Computed values

PdSnS3 [C2/m]
functional: r2SCAN+rVV10
energy above the convex hull: 88 meV atom⁻¹
atomisation energy per atom: 3.84 eV atom⁻¹
ρ_calc: 4.57 g/cc
SOC-corrected formation energy: -0.409 eV atom⁻¹

Tl3In3CrBr8 [C2/m]
functional: r2SCAN+U+rVV10
energy above the convex hull: 80 meV atom⁻¹
ρ_calc: 4.99 g/cc
SOC-corrected formation energy: -0.758 eV atom⁻¹